DFT results

Formula & Symmetry & Case & Functional & Remark & Result & experimental value \\
\hline
Rh3CrS4 & No. 215 & - & r2SCAN meta-GGA & - & mean Bader charge (Cr) 1.09 e; mean Bader charge (Rh) 0.28 e; mean Bader charge (S) -0.49 e & - \\
Tl2AgPdCl6 & No. 87 & Cd-on-Tl substitution, 1 in 6 & r2SCAN meta-GGA & - & change in volume per atom 0.912 % & - \\
La3PdGa3Si2 & P-62m & - & r2SCAN meta-GGA & - & volume 23.0 Å³ per atom & - \\
Y3Cu4Si4 & Immm & - & r2SCAN meta-GGA & - & states at the Fermi level per eV per atom of its element (Y 4d) 0.75; states at the Fermi level per eV per atom of its element (Cu 3d) 0.11; states at the Fermi level per eV per atom of its element (Si 3p) 0.31 & - \\
Pb9As4S15 & R3m & - & r2SCAN+rVV10 & - & energy above hull 3 meV/atom; cohesive energy 3.58 eV/atom; density 6.17 g/cm³; formation energy with spin-orbit coupling -0.423 eV/atom & density 6.18 g/cm³ (gratonite, rhombohedral, calculated from X-ray cell) \\
IrCa3O6 & No. 148 & - & GW (G₀W₀@r2SCAN) & - & theoretical band gap 2.16 eV & - \\
Sc5MgAu4 & P4/mmm & - & r2SCAN meta-GGA & - & resistivity times mean free path along worst axis 17.4 ×10⁻¹⁶ Ω m² & - \\
glassy Zr0.32Ge0.05Te0.63O2 & - & - & r2SCAN+rVV10 & a learned potential made the glass & density 5.22 g/cm³ & - \\
SnMn3O8 & No. 3 & - & r2SCAN+U & - & nearest neighbours (Mn–O) 1.86 Å; nearest neighbours (Sn–O) 2.02 Å & - \\
Y6C2NSe3 & No. 12 & - & r2SCAN meta-GGA & - & volume 19.7 Å³ per atom & - \\
BiMgKBr6 & No. 149 & - & PET-OMat-S (machine-learned potential) & - & lowest optical phonon at the zone centre (negative if imaginary) 28.78 cm⁻¹ & - \\
cubic zinc sulfide & - & - & an optimally tuned hybrid (PBE-based) & - & tuned share of exact exchange at short range 30.9 %; spread of the Wannier function that it's tuned on 2.99 Å² & - \\